First-principles data

DFT (PBEsol) gives AuAg3Co3Rh in P-4m2, tetragonal (remark: another spin order may be lower) a magnetic moment of 6.16 μB per formula unit.

r2SCAN+D4 gives CeMo2O8 (cerium(IV) molybdate) in P-3m1, trigonal a magnetic moment of 0.00 μB per formula unit.

DFT (r2SCAN) gives Ca3SnTe4 in R-3m a magnetic moment of 0.00 μB per formula unit.

r2SCAN+rVV10 predicts that TcNiO3 in R-3, rhombohedral (remark: the magnetic order is undecided) has a magnetic moment of 0.00 μB per formula unit.

DFT (r2SCAN) predicts that CrInFBr2 in P4/mmm, tetragonal (remark: other calculations of this phase find no net moment) has a magnetic moment of 4.0 μB per formula unit.

PBEsol+U gives RuTiBa2O6 in Amm2, orthorhombic (remark: doubtful) a magnetic moment of 0.26 μB per formula unit.

DFT (r2SCAN) predicts that RuNiLaBaO6 in I-4, tetragonal has a magnetic moment of 0.00 μB per formula unit.

DFT (r2SCAN) gives Ta3AlC2 in P63/mmc a magnetic moment of 0.00 μB per formula unit.

DFT (r2SCAN) predicts that WScN3 in R3c, rhombohedral has a magnetic moment of 0.00 μB per formula unit.

r2SCAN+rVV10 predicts that InAgGeS4 in I-4, tetragonal has a magnetic moment of 0.00 μB per formula unit.

r2SCAN+rVV10 gives CdTlRbTe3 in Cc, monoclinic a magnetic moment of 0.00 μB per formula unit.

DFT (r2SCAN) predicts that CuLaBaTe3 in Pnma, orthorhombic has a magnetic moment of 0.00 μB per formula unit.

r2SCAN+rVV10 gives Ga2Cu2TeSe3 in C2, monoclinic a magnetic moment of 0.00 μB per formula unit.

DFT (PBEsol) predicts that AlCuCo in Imma, orthorhombic (remark: doubtful; another spin order may be lower) has a magnetic moment of 1.10 μB per formula unit.

DFT (r2SCAN) gives BeB2C in C2 a magnetic moment of 0.00 μB per formula unit.

r2SCAN+U predicts that IrNiLiO4 in Imma, orthorhombic has a magnetic moment of 0.00 μB per formula unit.

r2SCAN+D4 gives LaS5 in Cmcm, orthorhombic a magnetic moment of 0.00 μB per formula unit.

DFT (r2SCAN) predicts that Ba4GeNI in I4mm, tetragonal has a magnetic moment of 0.00 μB per formula unit.

r2SCAN+rVV10 predicts that PdCrSe3 in P-1 (remark: the magnetic order is undecided) has a magnetic moment of 0.00 μB per formula unit.

DFT (PBE) predicts that KCr2F5 in P4/mmm has a magnetic moment of 0.00 μB per formula unit.

r2SCAN+rVV10 gives Sn2TiAs4 in P-3m1, trigonal a magnetic moment of 0.00 μB per formula unit.

LAK predicts that MnP-type iridium monosilicide in Pnma, orthorhombic (remark: in its own antiferromagnetic order) has a magnetic moment of 0.00 μB per formula unit.

r2SCAN+U gives CoP3O9 in P212121 a magnetic moment of 0.00 μB per formula unit.

DFT (r2SCAN) predicts that Zn2K4OS3 in Cm, monoclinic has a magnetic moment of 0.00 μB per formula unit.